KNa2TaS4 in Pmn21, #31 by r2SCAN+rVV10 → energy above hull 24 meV/atom, cohesive energy 4.34 eV/atom, density 3.20 g/cm³, formation energy with spin-orbit coupling -1.361 eV/atom
Mg2MoB6 in P6/mmm, #191 by r2SCAN meta-GGA → quadrupole coupling size (Mo) 2.51 MHz, highest NQR line (Mo) 0.753 MHz, field gradient Vzz (B) 1.16 ×10²¹ V/m², field gradient's asymmetry (B) 0.12, quadrupole coupling size (B) 1.14 MHz, highest NQR line (B) 0.570 MHz
C12H16CaK2N12O16 in C2/m, #12, O-on-N antisite (O_N), Wyckoff position 4g (0, 0.15, 0) by r2SCAN+rVV10 with HSE06 band edges → zero phonon line (hole capture at charge -1) 3.88 eV, relaxation energy (hole capture at charge -1) 2.57 eV, mean phonon energy (hole capture at charge -1) 80 meV, classical barrier to nonradiative capture (hole capture at charge -1) 0.17 eV, emission peak if radiative (hole capture at charge -1) 1.31 eV, emission width at 300 K (hole capture at charge -1) 1.12 eV
Nd3Ti4O12 in Pnma, #62 by r2SCAN+U shifted to the HSE06 gap (remark: 4f levels left out) → theoretical onset above band gap 0.17 eV, onset of direct absorption at 10 per μm 1.85 eV, efficiency of an ideal solar cell 0.5 μm thick by direct absorption 24.2 %
Mn2OF3 in Pnma, #62 by HSE06 hybrid DFT → theoretical least direct gap 2.76 eV
Ba3CaSi2 in Ibam, interstitial Si, in the growth that favours it most by r2SCAN with HSE06 band edges (remark: further charges may be stable) → formation energy with Fermi level at valence band top (charge +2) 1.12 eV, formation energy with Fermi level at valence band top (charge +1) 1.11 eV, formation energy with Fermi level at valence band top (charge 0) 1.38 eV, formation energy with Fermi level at valence band top (charge -1) 1.59 eV, formation energy with Fermi level at valence band top (charge -2) 2.03 eV
Rb3MoF8 in Cmc21, #36 by r2SCAN+U → effective density of valence states at 300 K 9.1e+20 per cm³, distance to the next valence band of its spin 0.00 eV, distance to the valence top of the other spin 0.41 eV
Ba5PtAu2O in Cmc21, #36 by r2SCAN meta-GGA → shear modulus 9.7 GPa, Young's modulus 25.5 GPa, Poisson ratio 0.32, density 6.86 g/cm³, hydrostatic bulk modulus 22.1 GPa, universal anisotropy index 0.92